Compound; Space group; Method; Calculated E_gap with SO coupling [eV]; Crystal density [g/cm³]; ΔE vs. competing phases [meV per atom]
Ag8 Ga7 S8 Te8 Y1; No. 1; HSEsol; 1.50; 5.53; 75